Calculated properties

r²SCAN run on BaMgPd2 (space group R-3m) finished: ε2^inter(0.5 eV) = 61, ε2^inter(0.75 eV) = 23, ε2^inter(1 eV) = 16, ε2^inter(1.25 eV) = 13, ε2^inter(1.5 eV) = 7.4, ε2^inter(2 eV) = 8.1
r²SCAN run on orthorhombic Nb2Ni3Zn (space group Fmmm) finished: free-carrier plasma energy without interband screening = 4.75 eV, minimum unscreened ħω_p over polarizations = 3.92 eV, energy of the lowest-lying plasmon = 15.77 eV, absorptance averaged over the solar spectrum in the opaque limit = 37 %, visible light transmittance of a 10 nm film = 13 %, spectral width of the indefinite-permittivity range = 0.00 eV
HSE06 run on monoclinic Ge2SiN4 (space group P2_1/m) finished: calculated minimum vertical gap between the valence and conduction bands = 4.49 eV, calculated electronic band gap Eg with SOC included = 4.43 eV
HSE06 run on tetragonal Ir5Co3 (space group P4/mmm) finished: average DOS within approximately ±0.2 eV of the Fermi level = 0.530 states/eV per atom, spin polarization near the Fermi level = -13.89 %, highest spin magnetic moment among all atomic sites = 2.364 μ_B